r2SCAN gives Sc4Ag3La3Ge6O24 (space group I4122) a conventional cell volume (Z = 4) of 2082 Å³ and a volume per atom of 13.01 Å³.
PBEsol gives MgGe2S2Se (space group Immm) a unit-cell volume of 234.7 Å³, a number of atoms in the cell of 12 and a volume per atom of 19.56 Å³.
r2SCAN gives Ca2CO4 (space group Pnma) a cell volume of 340.4 Å³ and a number of atoms in the cell of 28.
PBE+D3(BJ) predicts that CaMgCl4 (space group P-3m1) has a unit cell volume (6 atoms) of 148.7 Å³.
PET-OMAD-S (machine-learned potential) predicts that InScN2 (space group P4/mmm) has a conventional cell volume of 47.66 Å³ and a number of formula units Z of 1.
r2SCAN predicts that Al2Mo (space group Immm) has a conventional cell volume of 90.24 Å³, a number of atoms in the cell of 6 and a volume per atom of 15.04 Å³.
r2SCAN gives MgP4O8 (space group P-1) a cell volume of 172.1 Å³, a number of atoms in the cell of 13 and a volume per atom of 13.24 Å³.
r2SCAN predicts that SiAsN3 (space group P21) has a unit-cell volume (10 atoms) of 123.9 Å³ and a volume per atom of 12.39 Å³.
PBEsol gives BaZrAs2 (space group P63/mmc) a unit cell volume of 206.1 Å³, a number of formula units Z of 2 and a volume per atom of 25.77 Å³.
r2SCAN predicts that Pb2Si3C2Ge3 (space group R3m) has a unit cell volume (hexagonal axes, 30 atoms) of 601.0 Å³.
r2SCAN+D3(BJ)-ATM predicts that Na3Rb2Br5 (space group C2/m) has a unit-cell volume of 638.2 Å³ and a number of atoms in the cell of 20.
r2SCAN gives Lu2BC2 (space group I4/mmm) a volume of the unit cell of 133.8 Å³ and a number of atoms in the cell of 10.
r2SCAN predicts that Al2O3 (space group Pna21) has a cell volume (Z = 8) of 359.2 Å³.
r2SCAN+rVV10 predicts that FeCoCsO4 (space group I-4) has a cell volume (14 atoms) of 276.1 Å³.
PBE predicts that rock-salt CrN (space group Fm-3m) (remark: not the ground state) has a unit cell volume of 71.29 Å³ and a number of atoms in the cell of 8.
r2SCAN-L gives CO2 (space group Ibam) a volume of the unit cell (Z = 12) of 284.7 Å³.
r2SCAN predicts that Ga2IrZr (space group Cmcm) has a volume of the conventional unit cell (Z = 4) of 265.8 Å³ and a volume per atom of 16.61 Å³.
PBEsol predicts that wurtzite-derived orthorhombic SnZnN2 (space group Pna21) has a conventional cell volume of 214.6 Å³, a number of formula units Z of 4 and a volume per atom of 13.41 Å³.
r2SCAN predicts that Cd3Li2O4 (space group C2/m) has a cell volume V of 222.5 Å³, a number of formula units Z of 2 and a volume per atom of 12.36 Å³.
MACE-MPA-0 (machine-learned potential) predicts that PdV (space group Pmma) has a cell volume (4 atoms) of 57.06 Å³.
r2SCAN gives Ti2LaSrO6 (space group I-42m) a unit cell volume of 240.8 Å³ and a number of formula units Z of 2.
B3LYP gives Co4Nb2O9 (space group P-3c1) a unit-cell volume of 336.0 Å³ and a number of atoms in the cell of 30.
MACE-MPA-0 (machine-learned potential) gives K2CP2 (space group C2/m) a unit-cell volume of 278.9 Å³ and a number of atoms in the cell of 10.
PBEsol predicts that AuCu3-type ScIn3 (space group Pm-3m) has a unit cell volume of 88.35 Å³, a number of atoms in the cell of 4 and a volume per atom of 22.09 Å³.